Computed values

| Formula | Symmetry | Method | Result |
|---|---|---|---|
| MgZnGa6 | P4/mmm | DFT (r2SCAN) | ΔE$_{hull}$ 76 meV per atom; energy of cohesion 2.51 eV/atom; electronic DOS g(E$_F$) 0.27 per eV per atom; γ$_{bare}$ 5.04 mJ/(mol K²); ρ 5.67 g/cm3 |
| IrF3 | Fd-3m | DFT (r2SCAN) | heat capacity C$_v$ at 50 K 17.2 J/(mol K); heat capacity C$_v$ at 100 K 37.2 J/(mol K); heat capacity C$_v$ at 200 K 64.8 J/(mol K); heat capacity C$_v$ at 298 K 79.2 J/(mol K); heat capacity C$_v$ at 600 K 93.6 J/(mol K); heat capacity C$_v$ at 1000 K 97.6 J/(mol K) |